First-principles data

DFT-r2SCAN predicts that Ba2AgSc2Ge2VO12 [I41/acd] has a cell volume V of 2229 Å³, a number of formula units Z of 8 and a volume per atom of 13.93 Å³. DFT-r2SCAN predicts that AgBiHf2O6 [Pmc21] has a cell volume V (Z = 2) of 261.8 Å³. PET-OMat-S (machine-learned potential) predicts that Sn3P4 [P63/m] has a cell volume V of 420.0 Å³ and a number of atoms in the cell of 14. DFT-PBEsol predicts that CaFeS2O8 [C2/m] has a cell volume V of 299.8 Å³ and a number of formula units Z of 2. DFT-r2SCAN predicts that ordered PbZr0.5Ti0.5O3 [P4/mmm] has a cell volume V of 133.4 Å³ and a number of atoms in the cell of 10. PET-MAD-S 1.6 (machine-learned potential) gives PtSb2 [P-3m1] a cell volume V (3 atoms) of 72.69 Å³ and a volume per atom of 24.23 Å³. DFT-PBEsol predicts that wolframite-type magnesium molybdate has a cell volume V (Z = 2) of 130.4 Å³. PBEsol, at 300 K with vibrations, on the crystal relaxed again in that predicts that BeAlSiO4(OH) [P21/c] has a cell volume V of 317.2 Å³ and a number of formula units Z of 4.